Calculated properties

Crystal & Symmetry & System & experiment & Method & Remark & Result \\
\hline
I4/mmm Li2CN2(101) on P4/nmm SnO(001) & - & - & - & r2SCAN+rVV10 & - & work of separation 0.21 J/m²; shortest distance across 3.22 Å; interface dipole -0.11 eV \\
C$_{10}$H$_{24}$Mn$_2$O$_{14}$ & P$\bar{1}$ & - & - & r2SCAN+rVV10 & - & field gradient Vzz (Mn) -2.43 ×10²¹ V/m²; field gradient's asymmetry (Mn) 0.49; quadrupole coupling size (Mn) 19.4 MHz; highest NQR line (Mn) 5.58 MHz \\
C$_6$H$_8$CoO$_4$ & P2/c & - & - & r2SCAN+rVV10 & - & Neel temperature 8.7 K; mean field temperature 23 K; Curie Weiss temperature -23 K; magnon bandwidth 3.9 meV; fastest magnon speed 2.3 km/s \\
intermetallic Sc$_2$MgZrRh$_4$ & R$\bar{3}$m & - & - & r2SCAN & - & mean Bader basin volume (Sc) 10.0 Å³; mean Bader basin volume (Mg) 5.5 Å³; mean Bader basin volume (Zr) 12.8 Å³; mean Bader basin volume (Rh) 23.2 Å³ \\
Mg0.1875Zn0.8125O/Mg0.375Zn0.625O on ZnO(10−10) & - & - & - & HSE06 with spin–orbit coupling & this method failed a lab check: barrier for holes & hole barrier from the first layer into the second 0.218 eV \\
K4Na2PAs & P-6m2 & - & - & r2SCAN & - & lattice constant a 5.267 Å; lattice constant c 10.41 Å; density 2.046 g/cm³; mean distance to the nearest neighbour 3.229 Å \\
tetragonal magnesium difluoride & - & biaxially strained by +3% in the (110) plane, cell otherwise fixed & unstrained MgF2 (P42/mnm): static permittivity = 5.5 & PBEsol & - & static permittivity 6.1 \\
Hf$_2$ZrTe$_5$Se & Cm & - & - & r2SCAN+D3(BJ) & - & density of states within about 0.4 eV of the Fermi level 0.206 states/eV per atom \\